DFT results

When GaSnO(BO3) in Pnma is calculated with r²SCAN, harmonic, the r2SCAN first phonon gap ω_top/ω_bottom (no gap = 1) is 1.05, the r2SCAN ZPE is 86.9 meV per atom and the entropy of lattice vibrations at 298 K at the r2SCAN level is 121.8 J/(mol K).
When HfZrC in Imma is calculated with r²SCAN, harmonic, the r2SCAN first phonon gap ω_top/ω_bottom (no gap = 1) is 2.07, the r2SCAN ZPE is 54.9 meV per atom and the entropy of lattice vibrations at 298 K at the r2SCAN level is 73.5 J/(mol K).
When La2ScAlO6 in R-3 is calculated with r²SCAN, harmonic, the r2SCAN first phonon gap ω_top/ω_bottom (no gap = 1) is 1.08, the r2SCAN ZPE is 63.7 meV per atom and the entropy of lattice vibrations at 298 K at the r2SCAN level is 203 J/(mol K).
When MgAl2SiN4 in Pmn2_1 is calculated with r²SCAN, harmonic, the r2SCAN first phonon gap ω_top/ω_bottom (no gap = 1) is 1, the r2SCAN ZPE is 98.9 meV per atom and the entropy of lattice vibrations at 298 K at the r2SCAN level is 82.4 J/(mol K).
We ran r²SCAN, harmonic on Pd12Au3Sb in Im-3m and found that its r2SCAN first phonon gap ω_top/ω_bottom (no gap = 1) is 1, its r2SCAN ZPE is 24.0 meV per atom and its entropy of lattice vibrations at 298 K at the r2SCAN level is 622 J/(mol K).
When RuPdAs6 in Pn-3 is calculated with r²SCAN, harmonic, the r2SCAN first phonon gap ω_top/ω_bottom (no gap = 1) is 1, the r2SCAN ZPE is 36.0 meV per atom and the entropy of lattice vibrations at 298 K at the r2SCAN level is 233.6 J/(mol K).
When marcasite-type RuSb2 in Pnnm (element: Sb) is calculated with r²SCAN+rVV10, harmonic, the r2SCAN first phonon gap ω_top/ω_bottom (no gap = 1) is 1, the r2SCAN ZPE is 30.9 meV per atom, the entropy of lattice vibrations at 298 K at the r2SCAN level is 98.1 J/(mol K), the Sb phonon band center from r2SCAN is 153 cm-1, the mean force constant of Sb (r2SCAN) is 185 N/m and the 1D u_rms(Sb) at 0 K (r2SCAN) is 0.0322 Å.
When laihunite (Fe3Si2O8) is calculated with r²SCAN, harmonic, the r2SCAN first phonon gap ω_top/ω_bottom (no gap = 1) is 1.33, the r2SCAN ZPE is 80.1 meV per atom and the entropy of lattice vibrations at 298 K at the r2SCAN level is 209 J/(mol K).